First-principles data

With HSE06, we obtain for Ca<sub>5</sub>VO<sub>6</sub> (C2/m, monoclinic) (uniaxial strain ε = -1% along [010]) (remark: not the ground state) a wavenumber of the lowest-lying optical phonon at the Brillouin zone centre (negative if imaginary) of 184.8 cm⁻¹.
Calculations on Zr<sub>4</sub>CO (Pnc2, orthorhombic) with r2SCAN (remark: metallic, and in good metals electrons carry most of the heat) yield a κ<sub>el</sub> at 300 K from the Wiedemann–Franz relation of 4.9 W/(m K), a ratio of bulk modulus to shear modulus of 2.07, a compressional wave velocity of 6.33 km s⁻¹, a v<sub>t</sub> of 3.43 km s⁻¹, a mean sound velocity v<sub>m</sub> of 3.83 km s⁻¹, a Debye temperature (Θ<sub>D</sub>) of 448 K and an amorphous limit of the lattice thermal conductivity of 1.1 W/(m K).
Calculations on Ti<sub>2</sub>Mn<sub>2</sub>RuIrSi<sub>2</sub> (P-4m2, tetragonal) with r2SCAN yield a number of electrons in occupied 3d states per Ti atom of 2.9, an occupied Ti 3d band center relative to the Fermi level of -2.49 eV, a number of electrons in occupied 3d states per Mn atom of 6.1, an occupied Mn 3d band center relative to the Fermi level of -1.27 eV, a number of electrons in occupied 4d states per Ru atom of 7.5 and an occupied Ru 4d band center relative to the Fermi level of -3.05 eV.
With r2SCAN+rVV10, we obtain for indium(101)/zinc metatitanate (0001) an interfacial distance of 2.09 Å.
With r2SCAN, we obtain for W<sub>6</sub>MoCr (P4/mmm, tetragonal) a reflectivity for light of wavelength 450 nm of 56 %, a reflectivity for light of wavelength 550 nm of 54 %, a reflectivity for light of wavelength 633 nm of 53 % and a reflectivity for light of wavelength 650 nm of 54 %.
Calculations on BaAgAuGeS4 (C2) with r2SCAN and r2SCAN+rVV10 yield a refractive index n<sub>b</sub> (E ∥ b) of 2.384, a refractive index n for polarisation along θ = 46° from z, φ = 0° from x of 2.483 and a refractive index n for polarisation along θ = 44° from z, φ = 180° from x of 2.616.
Calculations on a Bi-on-S antisite defect (Bi<sub>S</sub>) in BiCu<sub>3</sub>S<sub>3</sub> (P2<sub>1</sub>2<sub>1</sub>2<sub>1</sub>, orthorhombic) (Wyckoff position 4a at (0.12, 0.55, 0.75), chemical potentials most favourable to the defect) with r2SCAN with HSE06 band edges yield an energy of defect formation with the Fermi level at the gap centre of 1.60 eV.
With r2SCAN, we obtain for SnSi7 (R3m) a volume of 21.8 Å³ per atom.
With r2SCAN, we obtain for SrZrSb2 (R-3m) a density of states N(E) averaged over approximately E<sub>F</sub> ± 0.2 eV of 0.191 states/eV per atom and a Fermi-surface average of v<sub>F</sub> of 5.613 10⁵ m/s.
Calculations on a neutral vacant Hf site (Va<sub>Hf</sub>) (8-fold site) in Hf<sub>3</sub>TaRu<sub>2</sub> (P4/mmm, tetragonal) (simulation box of 24 atoms) with HSE06 yield a density of states N(E) averaged over approximately E<sub>F</sub> ± 0.4 eV of 0.583 states/eV per atom.
Calculations on Zr<sub>4</sub>AgZn<sub>3</sub> (P4/mmm, tetragonal) with r2SCAN yield an EFG V<sub>zz</sub> (Zr) of 1.02 ×10²¹ V/m², an EFG asymmetry parameter η at the Zr site of 0.62, a modulus of the zirconium nuclear quadrupole coupling e²Qq/h of 4.34 MHz, a highest Zr NQR frequency of 1.22 MHz and an EFG V<sub>zz</sub> (Ag) of -0.01 ×10²¹ V/m².
With r2SCAN, we obtain for the (0 0 1) surface of tetragonal Cu<sub>3</sub>AsS<sub>4</sub> (terminated by half a plane of Cu over 2 S) an E<sub>surf</sub> of 0.50 J/m².
Calculations on Sc<sub>2</sub>HfPt<sub>2</sub> (P-3m1, trigonal) with PBEsol (remark: without LO-TO splitting) yield a maximum zone-center phonon frequency (no LO-TO splitting) of 241 cm⁻¹.
With r2SCAN, we obtain for ψ-Au<sub>3</sub>In<sub>2</sub> a partial DOS of Au 5d states at E<sub>F</sub> per eV and Au atom of 0.069, a partial DOS of In 5s states at E<sub>F</sub> per eV and In atom of 0.10 and a partial DOS of In 5p states at E<sub>F</sub> per eV and In atom of 0.30.
With r2SCAN+U, we obtain for Na<sub>2</sub>NiInO<sub>4</sub> (P2/m, monoclinic) a magnetisation μ<sub>0M</sub> of 0.13 T and a spin polarisation P(E<sub>F</sub>) of 100 %.
Calculations on SrCa<sub>3</sub>BiTe<sub>3</sub> (Pm-3m, cubic) with r2SCAN with the coupling to phonons yield a γ (r2SCAN) of 16.32 mJ/(mol K²).
With PET-OMAD-S+D3(BJ) (machine-learned potential), we obtain for a 2D slab of BiSbTe<sub>3</sub> (R3m, rhombohedral) (1L) a cleavage energy of 0.76 J/m².
With r2SCAN+rVV10, we obtain for ordered Hg<sub>0.25</sub>Zn<sub>0.75</sub>Se (I-42m, tetragonal) a bulk modulus B of 64 GPa.
Calculations on TaWTeSe<sub>3</sub> (Pm, monoclinic) with HSE06 yield a calculated direct band gap of 0.64 eV.
With r2SCAN, we obtain for NbCuIn<sub>2</sub> (P4/mmm, tetragonal) an interband contribution to ε<sub>2</sub> at 0.5 eV of 18, an interband contribution to ε<sub>2</sub> at 0.75 eV of 12, an interband contribution to ε<sub>2</sub> at 1 eV of 11, an interband contribution to ε<sub>2</sub> at 1.25 eV of 11, an interband contribution to ε<sub>2</sub> at 1.5 eV of 15 and an interband contribution to ε<sub>2</sub> at 2 eV of 16.
With r2SCAN+U, we obtain for high-pressure (VO)<sub>2</sub>P<sub>2</sub>O<sub>7</sub> a ratio of bulk modulus to shear modulus of 1.11, a compressional wave velocity of 6.84 km s⁻¹, a v<sub>t</sub> of 4.37 km s⁻¹, a mean sound velocity v<sub>m</sub> of 4.80 km s⁻¹, a Debye temperature (Θ<sub>D</sub>) of 634 K and an amorphous limit of the lattice thermal conductivity of 1.7 W/(m K).
Calculations on the (-1 1 1) surface of Ag<sub>7</sub>Hg<sub>4</sub>AlSn<sub>3</sub>TcTe<sub>8</sub>Se<sub>8</sub> (P1, triclinic) with r2SCAN+rVV10 (remark: may be polar) yield an E<sub>surf</sub> of 0.38 J/m².
Calculations on InAl<sub>2</sub>Se<sub>3</sub> (C2/m, monoclinic) with r2SCAN+D3(BJ) yield an enthalpy of formation of -0.74 eV atom⁻¹.
With r2SCAN+rVV10, we obtain for ZnBe<sub>2</sub>S<sub>3</sub> (C2, monoclinic) a net magnetization of 0.00 μB per atom.
Calculations on TaRhGe (F-43m, cubic) with r2SCAN+rVV10 yield a bulk modulus B of 205 GPa.
Calculations on Mo<sub>2</sub>InGaO<sub>6</sub> (Pm, monoclinic) with PBEsol yield a density of states N(E) averaged over approximately E<sub>F</sub> ± 0.4 eV of 0.370 states/eV per atom, a modulus of rigidity (Hill average) of 31.18 GPa, an aggregate Young's modulus Y (VRH) of 83.39 GPa, a maximum phonon frequency at Γ (simulation cell) of 688.8 cm⁻¹, a largest on-site spin moment of 1.308 μB and a VRH Poisson's ratio of 0.337.
With r2SCAN, we obtain for LiSc<sub>2</sub>Pt<sub>2</sub> (Immm, orthorhombic) a volume of 17.7 Å³ per atom.
With r2SCAN, we obtain for Co<sub>2</sub>NiIr (I-4m2, tetragonal) an optical absorption per unit volume of a small spherical particle in water between 400 and 700 nm of 10 μm²/μm³ and an optical absorption per unit volume of a small spherical particle in water between 700 and 1350 nm of 3.5 μm²/μm³.
Calculations on Ag<sub>3</sub>TeS<sub>3</sub>F (R3m, rhombohedral) with r2SCAN yield an enthalpy of formation of -0.38 eV atom⁻¹.
Calculations on amorphous Sb37Ge30Se33 with r2SCAN+rVV10 (remark: a learned potential made the glass) yield a ρ of 5.33 g/cm³.
With HSE06+SOC, we obtain for p-type carriers in CsBa<sub>2</sub>Nb<sub>3</sub>O<sub>10</sub> (P4/mmm, tetragonal) a largest ratio of power factor to scattering time at 300 K of 7.8 ×10¹⁰ W/(m K² s), a largest ratio of power factor to scattering time at 600 K of 21 ×10¹⁰ W/(m K² s) and a largest ratio of power factor to scattering time at 900 K of 36 ×10¹⁰ W/(m K² s).
Calculations on Na<sub>2</sub>LiI<sub>2</sub>Br (Cmc2<sub>1</sub>, orthorhombic) with r2SCAN+rVV10 yield an energy above the convex hull of 32 meV/atom, an atomization energy per atom of 2.91 eV atom⁻¹, a mass density of 3.57 g/cm³ and a formation enthalpy with spin-orbit coupling of -1.517 eV atom⁻¹.